We ran PBE+D3(BJ) on a sheet of SnSSe in P3m1 (2 layers) and found that its cleavage energy is 0.37 J m⁻².